Calculated properties

HgPdSe2 in C2/m by optB86b-vdW -> total spin moment 0.00 μB per formula unit
La11Ru4Cd9 in Cmmm by r2SCAN meta-GGA (remark: the magnetic order is undecided) -> net magnetic moment 1.16 μB per formula unit
AgAuCF6 in P-1 by r²SCAN+rVV10 -> total spin moment 0.06 μB/formula unit
intermetallic Na2AuBi in Cmcm by rev-vdW-DF2 -> net moment per formula unit 0.00 μB
SrAg2GeS4 in I222 by HSE06 hybrid DFT -> net magnetic moment 0.00 μB per formula unit
Li3Zn2Be2Al3S10 in Pna21 by r2SCAN meta-GGA -> total magnetic moment per formula unit 0.00 μB
C5H6MnN2O6 in P21/c by r²SCAN+U+rVV10 -> total magnetic moment 0.00 μB per formula unit
intermetallic ScTiCo2 in I4/mmm by r2SCAN meta-GGA (remark: doubtful; another spin order may be lower) -> net magnetic moment 1.04 μB per formula unit